Calculated properties

[r2SCAN+rVV10 shifted to the HSE06 gap] monoclinic C4H8BF4LiO (space group P2_1/c): onset of direct absorption at 1 per μm = 8.10 eV, calculated onset above band gap = 0.54 eV, onset of direct absorption at 10 per μm = 9.82 eV, direct absorption at 589 nm = 0.00 per μm, efficiency of an ideal solar cell 0.5 μm thick by direct absorption = 0.0 %
[r2SCAN+rVV10] BaLa3Te4 (space group Cmmm): interband ε2 (0.5 eV) = 9.2, interband ε2 (0.75 eV) = 2.4, interband ε2 (1 eV) = 1.6, interband ε2 (1.25 eV) = 2.2, interband ε2 (1.5 eV) = 2.5, interband ε2 (2 eV) = 2.5
[r2SCAN] tetragonal Ir2Zr2Ca (space group I4/mmm): density = 10.11 g/cm³, energy above competing phases = 166 meV/atom, cohesive energy = 6.14 eV/atom, states at Fermi level = 0.64 per eV per atom
[r2SCAN] tetragonal Zn2Ag2Lu3 (space group I4/mmm): bulk modulus = 80 GPa
[Boltzmann equation in the hybrid HSE06] Y2W2O9 (space group P21/c): share of the lattice thermal conductivity that is tunnelling between modes at 300 K by the Boltzmann equation in HSE06 = 24.00 %, mean width of the phonons, as a share of their frequency, at 300 K by the Boltzmann equation in HSE06 = 2.80 %
[r2SCAN] tetragonal Sn4PtPd3Sr2 (space group P-4m2): states at the Fermi level per eV per atom of its element (Sr 4d) = 0.41, states at the Fermi level per eV per atom of its element (Pd 4d) = 0.24, states at the Fermi level per eV per atom of its element (Pt 5d) = 0.34, states at the Fermi level per eV per atom of its element (Sn 5s) = 0.054, states at the Fermi level per eV per atom of its element (Sn 5p) = 0.50
[r2SCAN] orthorhombic Zn5VTi6 (space group Cmmm): plasma frequency = 1.54 eV, rms Fermi velocity = 1.73 ×10⁵ m/s, resistivity times mean free path = 39.4 ×10⁻¹⁶ Ω m², lowest plasma frequency = 1.31 eV, highest plasma frequency = 1.75 eV, resistivity times mean free path along best axis = 30.5 ×10⁻¹⁶ Ω m²
[r2SCAN] monoclinic K2B2S7 (space group C2/c), evaluated at temperature T = 600 K: lattice thermal conductivity (a) = 0.76 W/(m K), lattice thermal conductivity (b) = 0.43 W/(m K), lattice thermal conductivity (c) = 0.55 W/(m K)
[r2SCAN+rVV10] monoclinic IrBrCl2 (space group C2/m): quadrupole coupling size (Cl) = 42.7 MHz, highest NQR line (Cl) = 22.0 MHz
[r2SCAN+SOC] monoclinic cobalt phosphoselenide (CoPSe) (space group P2_1/c) (remark: The undoped crystal's own electrons and holes change the coefficient by 10 μV/K or more up to 10¹⁹ per cm³ at 600 K and up to 10²⁰ at 900 K, and the second set's often at heavier doping and lower temperature too. Those values hang on the gap, and on giving electrons and holes the same relaxation time. r2SCAN usually makes a gap too narrow. HSE06 gives these bands a gap of 0.92 eV): undoped Seebeck coefficient (third, 300 K) = 27 μV/K, undoped Seebeck coefficient (third, 600 K) = -10 μV/K, undoped Seebeck coefficient (third, 900 K) = -16 μV/K
[r2SCAN] ZrCuAl (space group Imma): states at the Fermi level per eV per atom of its element (Zr 4d) = 0.88, states at the Fermi level per eV per atom of its element (Cu 3d) = 0.14, states at the Fermi level per eV per atom of its element (Al 3p) = 0.29
[r2SCAN] andalusite (Al2SiO5): mean static permittivity = 6.9, mean polar phonon = 96 meV, mean phonon = 66 meV [measured: static permittivity 8.28 (andalusite)]